MnAl2TeO8 (space group Cmmm)
functional: r2SCAN+U
vibrational free energy at 50 K: 86 meV atom⁻¹
vibrational free energy at 100 K: 86 meV atom⁻¹
vibrational free energy at 200 K: 81 meV atom⁻¹
vibrational free energy at 298 K: 71 meV atom⁻¹
vibrational free energy at 600 K: 9 meV atom⁻¹
vibrational free energy at 1000 K: -127 meV atom⁻¹

Sc₄Ir₇Si₆ (space group Im3̄m)
functional: DFT (r2SCAN)
vibrational free energy at 50 K: 41 meV atom⁻¹
vibrational free energy at 100 K: 38 meV atom⁻¹
vibrational free energy at 200 K: 23 meV atom⁻¹
vibrational free energy at 298 K: -2 meV atom⁻¹
vibrational free energy at 600 K: -118 meV atom⁻¹
vibrational free energy at 1000 K: -332 meV atom⁻¹

Pr2Zn6Ge3 (space group P-62m)
functional: DFT (r2SCAN)
vibrational free energy at 50 K: 25 meV atom⁻¹
vibrational free energy at 100 K: 20 meV atom⁻¹
vibrational free energy at 200 K: -3 meV atom⁻¹
vibrational free energy at 298 K: -37 meV atom⁻¹
vibrational free energy at 600 K: -185 meV atom⁻¹
vibrational free energy at 1000 K: -442 meV atom⁻¹

strontium monofluorophosphate (space group P2₁/c)
functional: DFT (r2SCAN)
vibrational free energy at 50 K: 80 meV atom⁻¹
vibrational free energy at 100 K: 78 meV atom⁻¹
vibrational free energy at 200 K: 67 meV atom⁻¹
vibrational free energy at 298 K: 49 meV atom⁻¹
vibrational free energy at 600 K: -39 meV atom⁻¹
vibrational free energy at 1000 K: -209 meV atom⁻¹

Sr₂PdScO₆ (space group P2₁/c)
functional: DFT (r2SCAN)
vibrational free energy at 50 K: 57 meV atom⁻¹
vibrational free energy at 100 K: 55 meV atom⁻¹
vibrational free energy at 200 K: 44 meV atom⁻¹
vibrational free energy at 298 K: 25 meV atom⁻¹
vibrational free energy at 600 K: -73 meV atom⁻¹
vibrational free energy at 1000 K: -258 meV atom⁻¹

TbScGe (space group I4/mmm)
functional: DFT (r2SCAN)
vibrational free energy at 50 K: 25 meV atom⁻¹
vibrational free energy at 100 K: 21 meV atom⁻¹
vibrational free energy at 200 K: -2 meV atom⁻¹
vibrational free energy at 298 K: -35 meV atom⁻¹
vibrational free energy at 600 K: -181 meV atom⁻¹
vibrational free energy at 1000 K: -435 meV atom⁻¹

Cu₂InAlSe₄ (space group I4̄)
functional: DFT (r2SCAN)
vibrational free energy at 50 K: 29 meV atom⁻¹
vibrational free energy at 100 K: 24 meV atom⁻¹
vibrational free energy at 200 K: 2 meV atom⁻¹
vibrational free energy at 298 K: -31 meV atom⁻¹
vibrational free energy at 600 K: -174 meV atom⁻¹
vibrational free energy at 1000 K: -424 meV atom⁻¹

SrSn₂As₂ (space group R3̄m)
functional: r2SCAN+rVV10
vibrational free energy at 50 K: 21 meV atom⁻¹
vibrational free energy at 100 K: 15 meV atom⁻¹
vibrational free energy at 200 K: -11 meV atom⁻¹
vibrational free energy at 298 K: -48 meV atom⁻¹
vibrational free energy at 600 K: -207 meV atom⁻¹
vibrational free energy at 1000 K: -478 meV atom⁻¹

Cs₂Sn₃Sb₂S₁₀ (space group P2₁/c)
functional: r2SCAN+rVV10
vibrational free energy at 50 K: 32 meV atom⁻¹
vibrational free energy at 100 K: 26 meV atom⁻¹
vibrational free energy at 200 K: 4 meV atom⁻¹
vibrational free energy at 298 K: -29 meV atom⁻¹
vibrational free energy at 600 K: -171 meV atom⁻¹
vibrational free energy at 1000 K: -419 meV atom⁻¹

Heusler ScPd₂Al
functional: DFT (r2SCAN)
vibrational free energy at 50 K: 29 meV atom⁻¹
vibrational free energy at 100 K: 24 meV atom⁻¹
vibrational free energy at 200 K: 3 meV atom⁻¹
vibrational free energy at 298 K: -30 meV atom⁻¹
vibrational free energy at 600 K: -172 meV atom⁻¹
vibrational free energy at 1000 K: -419 meV atom⁻¹

Ba₃Al₅ (space group P6₃/mmc)
functional: DFT (r2SCAN)
vibrational free energy at 50 K: 27 meV atom⁻¹
vibrational free energy at 100 K: 21 meV atom⁻¹
vibrational free energy at 200 K: -2 meV atom⁻¹
vibrational free energy at 298 K: -37 meV atom⁻¹
vibrational free energy at 600 K: -186 meV atom⁻¹
vibrational free energy at 1000 K: -443 meV atom⁻¹

La₂AgCuO₂Te₂ (space group P4̄m2)
functional: DFT (r2SCAN)
vibrational free energy at 50 K: 29 meV atom⁻¹
vibrational free energy at 100 K: 22 meV atom⁻¹
vibrational free energy at 200 K: -2 meV atom⁻¹
vibrational free energy at 298 K: -38 meV atom⁻¹
vibrational free energy at 600 K: -189 meV atom⁻¹
vibrational free energy at 1000 K: -449 meV atom⁻¹

Mg2Ni3O8 (space group C2/m)
functional: r2SCAN+U
vibrational free energy at 50 K: 82 meV atom⁻¹
vibrational free energy at 100 K: 82 meV atom⁻¹
vibrational free energy at 200 K: 77 meV atom⁻¹
vibrational free energy at 298 K: 67 meV atom⁻¹
vibrational free energy at 600 K: 2 meV atom⁻¹
vibrational free energy at 1000 K: -138 meV atom⁻¹

NaMn(SCN)₃·3H₂O (space group P3̄)
functional: r2SCAN+rVV10
vibrational free energy at 50 K: 147 meV atom⁻¹
vibrational free energy at 100 K: 144 meV atom⁻¹
vibrational free energy at 200 K: 133 meV atom⁻¹
vibrational free energy at 298 K: 116 meV atom⁻¹
vibrational free energy at 600 K: 31 meV atom⁻¹
vibrational free energy at 1000 K: -127 meV atom⁻¹

Zr₂FeNiSb₂ (space group R3m)
functional: DFT (r2SCAN)
vibrational free energy at 50 K: 34 meV atom⁻¹
vibrational free energy at 100 K: 31 meV atom⁻¹
vibrational free energy at 200 K: 15 meV atom⁻¹
vibrational free energy at 298 K: -12 meV atom⁻¹
vibrational free energy at 600 K: -136 meV atom⁻¹
vibrational free energy at 1000 K: -360 meV atom⁻¹

Ca₂MgSe₃ (space group Immm)
functional: DFT (r2SCAN)
vibrational free energy at 50 K: 28 meV atom⁻¹
vibrational free energy at 100 K: 24 meV atom⁻¹
vibrational free energy at 200 K: 4 meV atom⁻¹
vibrational free energy at 298 K: -28 meV atom⁻¹
vibrational free energy at 600 K: -167 meV atom⁻¹
vibrational free energy at 1000 K: -411 meV atom⁻¹

Mg₂Co₃CrS₈ (space group R3̄m)
functional: DFT (r2SCAN)
vibrational free energy at 50 K: 50 meV atom⁻¹
vibrational free energy at 100 K: 49 meV atom⁻¹
vibrational free energy at 200 K: 39 meV atom⁻¹
vibrational free energy at 298 K: 21 meV atom⁻¹
vibrational free energy at 600 K: -76 meV atom⁻¹
vibrational free energy at 1000 K: -262 meV atom⁻¹

AlWO₄ (space group P2₁/c)
functional: r2SCAN+U
vibrational free energy at 50 K: 79 meV atom⁻¹
vibrational free energy at 100 K: 78 meV atom⁻¹
vibrational free energy at 200 K: 72 meV atom⁻¹
vibrational free energy at 298 K: 60 meV atom⁻¹
vibrational free energy at 600 K: -11 meV atom⁻¹
vibrational free energy at 1000 K: -158 meV atom⁻¹

K2Mg2Si2O7 (space group P-31m)
functional: DFT (r2SCAN)
vibrational free energy at 50 K: 79 meV atom⁻¹
vibrational free energy at 100 K: 78 meV atom⁻¹
vibrational free energy at 200 K: 72 meV atom⁻¹
vibrational free energy at 298 K: 58 meV atom⁻¹
vibrational free energy at 600 K: -17 meV atom⁻¹
vibrational free energy at 1000 K: -169 meV atom⁻¹

In₂TeSe₄ (space group I4/m)
functional: r2SCAN+rVV10
vibrational free energy at 50 K: 22 meV atom⁻¹
vibrational free energy at 100 K: 16 meV atom⁻¹
vibrational free energy at 200 K: -11 meV atom⁻¹
vibrational free energy at 298 K: -49 meV atom⁻¹
vibrational free energy at 600 K: -209 meV atom⁻¹
vibrational free energy at 1000 K: -482 meV atom⁻¹

Cu₂HgSnTe₃S (space group Cm)
functional: r2SCAN+rVV10
vibrational free energy at 50 K: 22 meV atom⁻¹
vibrational free energy at 100 K: 15 meV atom⁻¹
vibrational free energy at 200 K: -13 meV atom⁻¹
vibrational free energy at 298 K: -52 meV atom⁻¹
vibrational free energy at 600 K: -216 meV atom⁻¹
vibrational free energy at 1000 K: -493 meV atom⁻¹

BiAl(BO3)2 (space group C2)
functional: DFT (r2SCAN)
vibrational free energy at 50 K: 100 meV atom⁻¹
vibrational free energy at 100 K: 98 meV atom⁻¹
vibrational free energy at 200 K: 89 meV atom⁻¹
vibrational free energy at 298 K: 74 meV atom⁻¹
vibrational free energy at 600 K: -3 meV atom⁻¹
vibrational free energy at 1000 K: -154 meV atom⁻¹

ScWN₃ (space group P2₁/m)
functional: DFT (r2SCAN)
vibrational free energy at 50 K: 77 meV atom⁻¹
vibrational free energy at 100 K: 76 meV atom⁻¹
vibrational free energy at 200 K: 68 meV atom⁻¹
vibrational free energy at 298 K: 54 meV atom⁻¹
vibrational free energy at 600 K: -25 meV atom⁻¹
vibrational free energy at 1000 K: -183 meV atom⁻¹

Ca₅As₄P₄ (space group C2/m)
functional: DFT (r2SCAN)
vibrational free energy at 50 K: 37 meV atom⁻¹
vibrational free energy at 100 K: 33 meV atom⁻¹
vibrational free energy at 200 K: 17 meV atom⁻¹
vibrational free energy at 298 K: -10 meV atom⁻¹
vibrational free energy at 600 K: -134 meV atom⁻¹
vibrational free energy at 1000 K: -357 meV atom⁻¹

BiCu₃S₄ (space group Pmn2₁)
functional: DFT (r2SCAN)
vibrational free energy at 50 K: 31 meV atom⁻¹
vibrational free energy at 100 K: 26 meV atom⁻¹
vibrational free energy at 200 K: 5 meV atom⁻¹
vibrational free energy at 298 K: -26 meV atom⁻¹
vibrational free energy at 600 K: -166 meV atom⁻¹
vibrational free energy at 1000 K: -410 meV atom⁻¹

YCuSnSe₃ (space group P2₁/m)
functional: DFT (r2SCAN)
vibrational free energy at 50 K: 21 meV atom⁻¹
vibrational free energy at 100 K: 15 meV atom⁻¹
vibrational free energy at 200 K: -11 meV atom⁻¹
vibrational free energy at 298 K: -49 meV atom⁻¹
vibrational free energy at 600 K: -210 meV atom⁻¹
vibrational free energy at 1000 K: -483 meV atom⁻¹

magnesium metasilicate perovskite
functional: DFT (r2SCAN)
vibrational free energy at 50 K: 90 meV atom⁻¹
vibrational free energy at 100 K: 90 meV atom⁻¹
vibrational free energy at 200 K: 86 meV atom⁻¹
vibrational free energy at 298 K: 78 meV atom⁻¹
vibrational free energy at 600 K: 19 meV atom⁻¹
vibrational free energy at 1000 K: -110 meV atom⁻¹

Sr2Hf3O8 (space group C2/m)
functional: DFT (r2SCAN)
vibrational free energy at 50 K: 60 meV atom⁻¹
vibrational free energy at 100 K: 58 meV atom⁻¹
vibrational free energy at 200 K: 47 meV atom⁻¹
vibrational free energy at 298 K: 29 meV atom⁻¹
vibrational free energy at 600 K: -66 meV atom⁻¹
vibrational free energy at 1000 K: -247 meV atom⁻¹

dicobalt boride (space group I4/mcm)
functional: DFT (r2SCAN)
vibrational free energy at 50 K: 59 meV atom⁻¹
vibrational free energy at 100 K: 58 meV atom⁻¹
vibrational free energy at 200 K: 49 meV atom⁻¹
vibrational free energy at 298 K: 33 meV atom⁻¹
vibrational free energy at 600 K: -55 meV atom⁻¹
vibrational free energy at 1000 K: -228 meV atom⁻¹

trilithium heptaphosphide (space group P2₁2₁2₁)
functional: DFT (r2SCAN)
vibrational free energy at 50 K: 51 meV atom⁻¹
vibrational free energy at 100 K: 49 meV atom⁻¹
vibrational free energy at 200 K: 37 meV atom⁻¹
vibrational free energy at 298 K: 16 meV atom⁻¹
vibrational free energy at 600 K: -86 meV atom⁻¹
vibrational free energy at 1000 K: -279 meV atom⁻¹

Ba₂SnSb₂ (space group Cmc2₁)
functional: r2SCAN+rVV10
vibrational free energy at 50 K: 15 meV atom⁻¹
vibrational free energy at 100 K: 6 meV atom⁻¹
vibrational free energy at 200 K: -27 meV atom⁻¹
vibrational free energy at 298 K: -72 meV atom⁻¹
vibrational free energy at 600 K: -255 meV atom⁻¹
vibrational free energy at 1000 K: -557 meV atom⁻¹

barium dititanate (space group C2)
functional: DFT (r2SCAN)
vibrational free energy at 50 K: 66 meV atom⁻¹
vibrational free energy at 100 K: 64 meV atom⁻¹
vibrational free energy at 200 K: 55 meV atom⁻¹
vibrational free energy at 298 K: 38 meV atom⁻¹
vibrational free energy at 600 K: -50 meV atom⁻¹
vibrational free energy at 1000 K: -222 meV atom⁻¹